Computed values

Within r2SCAN+rVV10, RbLiPaSe3 (Cmcm) is found to have an energy above hull of 0.0 meV/atom, a cohesive energy of 4.53 eV/atom, a density of 5.42 g/cm³ and a formation energy with spin-orbit coupling of -1.621 eV/atom.
Within DFT-r2SCAN, Ba2PdF6 (Cmce) is found to have an energy above hull of 0.0 meV/atom, a cohesive energy of 4.77 eV/atom and a density of 5.01 g/cm³.